First-principles data

compound  symmetry  case  theory  remark  result
trigonal Ge3Te2Se  P-3m1, trigonal  -  HSE06 + SOC  -  undoped Seebeck coefficient (a, 600 K) 145 μV/K; undoped Seebeck coefficient (c, 900 K) 115 μV/K
tetragonal BaSrF4  P4/mmm, tetragonal  T = 300 K  r2SCAN  -  lattice thermal conductivity within one 100 nm grain (a) 4.1 W/(m K); lattice thermal conductivity within one 100 nm grain (b) 4.1 W/(m K); lattice thermal conductivity within one 100 nm grain (c) 3.2 W/(m K)
orthorhombic SnOF2  Pca21, orthorhombic  -  r2SCAN and r2SCAN+rVV10  -  refractive indices for light polarised (along a) 1.764; refractive indices for light polarised (along b) 1.630; refractive indices for light polarised (along c) 1.759
orthorhombic Cd4TeSe3  Pmm2, orthorhombic  lithium atom occupying a cadmium lattice site (LiCd), 1b site (0, 0.5, 0.04)  DD-RSH-CAM  -  transition level above valence band (0/-1) 0.05 eV; transition level below conduction band (0/-1) 1.65 eV
orthorhombic Cu2Cr3HfS8  Pmna, orthorhombic  -  r2SCAN  -  mean on site force constant (Cu) 87 N/m; mean on site force constant (Cr) 167 N/m; mean on site force constant (Hf) 162 N/m; mean on site force constant (S) 152 N/m
monoclinic Mn2VTe4  C2/m, monoclinic  -  r2SCAN  -  volume 25.5 Å³ per atom
rhombohedral cadmium cyanamide  R-3m, rhombohedral  -  r2SCAN  -  static dielectric constant 11.1
orthorhombic CuPtO2  Pmmm, orthorhombic  double counting: following, bands: r2scan, kelvin: 600  r2SCAN+DMFT at 600 K  with mostly assumed scattering  paramagnet's electronic thermal conductivity at 600 K by DMFT 44.9 W/(m K)
tetragonal Ba2Au4InSi3  P-4m2, tetragonal  -  r2SCAN  -  mean Bader basin volume (Ba) 24.5 Å³; mean Bader basin volume (Au) 25.3 Å³; mean Bader basin volume (In) 20.2 Å³; mean Bader basin volume (Si) 18.1 Å³
tetragonal ScPd4CuGa2  P4/mmm, tetragonal  -  r2SCAN  -  absorption of a small sphere in water (400 to 700 nm) 16 μm²/μm³; absorption of a small sphere in water (700 to 1350 nm) 9.4 μm²/μm³
CrMnSb2  P-3m1  -  r2SCAN  -  field gradient Vzz (Cr) -0.88 ×10²¹ V/m²; field gradient's asymmetry (Cr) 0.00; quadrupole coupling size (Cr) 3.20 MHz; highest NQR line (Cr) 1.60 MHz; field gradient Vzz (Mn) -2.28 ×10²¹ V/m²; field gradient's asymmetry (Mn) 0.00
tetragonal Y4ScMg3  P4/mmm, tetragonal  -  r2SCAN  -  bulk modulus 43 GPa
Pr2Be2GeO7  P-421m  at 300 K  r2SCAN  -  cubic forces at classical thermal displacements percent of harmonic 15; four phonon percent of heat carrying phonons scattering 4; tunnelling percent of conductivity 5
rhombohedral Na8SnSi6O18  R-3m, rhombohedral  -  r2SCAN  without LO-TO splitting  highest zone-center phonon 1106 cm⁻¹
triclinic LiCd2GaSe3S  P1, triclinic  -  PET-OMat-S+D3(BJ) (machine-learned potential)  -  transverse speed of sound in a polycrystal 1.804 km/s; elastic Debye temperature 206.9 K
cubic Sc4Ge3  I-43d, cubic  -  r2SCAN  -  mean Bader basin volume (Sc) 12.0 Å³; mean Bader basin volume (Ge) 30.9 Å³
orthorhombic LiCoPdO4  Imma, orthorhombic  -  r2SCAN + SOC  -  valence spin splitting 0.00 meV; valence spin splitting coefficient α 0.00 eV Å; conduction spin splitting 0.00 meV; conduction spin splitting coefficient α 0.00 eV Å
cubic Cu4SnSb  F-43m, cubic  -  r2SCAN  -  unscreened plasma energy of free electrons 7.40 eV; lowest plasmon 14.77 eV; plasmonic quality −ε1/ε2 at 633 nm 0.45; sunlight absorbed by an opaque piece 26 %; daylight through a 10 nm film 14 %; mean interband ε2 from 800 to 2500 nm 33
La2Ag3Al  Cm  -  r2SCAN  -  absorption of a small sphere in water (400 to 700 nm) 26 μm²/μm³; absorption of a small sphere in water (700 to 1350 nm) 5.4 μm²/μm³
tetragonal LaBiTe  P4/nmm, tetragonal  -  PBEsol  -  lattice constant a 4.455 Å; lattice constant c 9.504 Å; density 8.370 g/cm³; mean distance to the nearest neighbour 3.215 Å
ZrRu3Ga2  P-3m1  -  r2SCAN  -  bulk modulus 213 GPa
tetragonal RhAuZn2  P4/mmm, tetragonal  -  r2SCAN  -  plasma energy (a) 4.4 eV; plasma energy (c) 5.6 eV
monoclinic Pb3Se2At2  C2/m, monoclinic  -  r2SCAN+rVV10  -  energy above hull 32 meV/atom; density 7.76 g/cm³; formation energy with spin-orbit coupling -0.467 eV/atom
rhombohedral Li2SrMnCl6  R3, rhombohedral  -  r2SCAN+U  -  mean Bader charge (Li) 0.92 e; mean Bader charge (Sr) 1.64 e; mean Bader charge (Mn) 1.48 e; mean Bader charge (Cl) -0.82 e